First-principles data

defect chalcopyrite zinc gallium telluride | DD-r2SCANH with spin-orbit coupling | DD-r²SCANH Eg(min. direct) − Eg(fundamental) 0.21 eV
sodium tetrachloropalladate(II) (No. 12) | DD-r2SCANH with spin-orbit coupling | DD-r²SCANH Eg(min. direct) − Eg(fundamental) 0.25 eV
LiBaVO₄ (No. 173) | DD-r2SCANH with spin-orbit coupling | DD-r²SCANH Eg(min. direct) − Eg(fundamental) 0.04 eV
ordered Cs₀.₅Rb₀.₅Cl (No. 51) | DD-r2SCANH with spin-orbit coupling | DD-r²SCANH Eg(min. direct) − Eg(fundamental) 0.00 eV
Zn₃SeS₂ (No. 31) | DD-r2SCANH with spin-orbit coupling | DD-r²SCANH Eg(min. direct) − Eg(fundamental) 0.00 eV
NaLi3CrO5 (P-1) | DD-r2SCANH | DD-r²SCANH Eg(min. direct) − Eg(fundamental) 0.03 eV
rubidium bromate (No. 160) | DD-r2SCANH with spin-orbit coupling | DD-r²SCANH Eg(min. direct) − Eg(fundamental) 0.00 eV
Li₄Bi₂O₅ (No. 63) | DD-r2SCANH with spin-orbit coupling | DD-r²SCANH Eg(min. direct) − Eg(fundamental) 0.00 eV
Sr₂MgO₂Cl₂ (No. 139) | DD-r2SCANH with spin-orbit coupling | DD-r²SCANH Eg(min. direct) − Eg(fundamental) 0.31 eV
CsPbF3 (R3c) | DD-r2SCANH with spin-orbit coupling | DD-r²SCANH Eg(min. direct) − Eg(fundamental) 0.04 eV
wurtzite cadmium(II) sulfide | DD-r2SCANH with spin-orbit coupling | DD-r²SCANH Eg(min. direct) − Eg(fundamental) 0.00 eV
caesium triborate (No. 9) | DD-r2SCANH with spin-orbit coupling | DD-r²SCANH Eg(min. direct) − Eg(fundamental) 0.19 eV
NaSiBO₄ (No. 173) | DD-r2SCANH | DD-r²SCANH Eg(min. direct) − Eg(fundamental) 0.02 eV
Ca₂BN₂(N₃) (No. 12) | DD-r2SCANH | DD-r²SCANH Eg(min. direct) − Eg(fundamental) 0.18 eV
silicon mononitride (No. 61) | DD-r2SCANH | DD-r²SCANH Eg(min. direct) − Eg(fundamental) 0.00 eV
Ra₂LaTaO₆ (No. 12) | DD-r2SCANH with spin-orbit coupling | DD-r²SCANH Eg(min. direct) − Eg(fundamental) 0.06 eV
Mg5SeS4 (R-3m) | DD-r2SCANH with spin-orbit coupling | DD-r²SCANH Eg(min. direct) − Eg(fundamental) 1.07 eV
TiNbN₃ (No. 148) | DD-r2SCANH with spin-orbit coupling | DD-r²SCANH Eg(min. direct) − Eg(fundamental) 0.08 eV
In3Te4Cl (Cm) | DD-r2SCANH with spin-orbit coupling | DD-r²SCANH Eg(min. direct) − Eg(fundamental) 0.04 eV
B1 silver(I) chloride | DD-r2SCANH with spin-orbit coupling | DD-r²SCANH Eg(min. direct) − Eg(fundamental) 2.15 eV
CsRbZrF6 (R3) | DD-r2SCANH with spin-orbit coupling | DD-r²SCANH Eg(min. direct) − Eg(fundamental) 0.02 eV
CsSb (P3121) | DD-r2SCANH with spin-orbit coupling | DD-r²SCANH Eg(min. direct) − Eg(fundamental) 0.11 eV
rhombohedral LTP | DD-r2SCANH | DD-r²SCANH Eg(min. direct) − Eg(fundamental) 0.00 eV
Tl₈Si₃Te₃Se₇ (No. 1) | DD-r2SCANH with spin-orbit coupling | DD-r²SCANH Eg(min. direct) − Eg(fundamental) 0.07 eV
Tl2TeO3 (Pmn21) | DD-r2SCANH with spin-orbit coupling | DD-r²SCANH Eg(min. direct) − Eg(fundamental) 0.03 eV
orthorhombic lead dibromide | DD-r2SCANH with spin-orbit coupling | DD-r²SCANH Eg(min. direct) − Eg(fundamental) 0.11 eV
barium aluminum niobate (No. 225) | DD-r2SCANH with spin-orbit coupling | DD-r²SCANH Eg(min. direct) − Eg(fundamental) 0.00 eV
ZnSb2O6 (P42/mnm) | DD-r2SCANH with spin-orbit coupling | DD-r²SCANH Eg(min. direct) − Eg(fundamental) 0.00 eV
BaY₂MgO₅ (No. 71) | DD-r2SCANH with spin-orbit coupling | DD-r²SCANH Eg(min. direct) − Eg(fundamental) 0.00 eV
NaBiO₂ (No. 15) | DD-r2SCANH with spin-orbit coupling | DD-r²SCANH Eg(min. direct) − Eg(fundamental) 0.00 eV
orthorhombic CaCl2 (Pnnm) | DD-r2SCANH | DD-r²SCANH Eg(min. direct) − Eg(fundamental) 0.00 eV
H-lanthanum orthoborate | DD-r2SCANH with spin-orbit coupling | DD-r²SCANH Eg(min. direct) − Eg(fundamental) 0.29 eV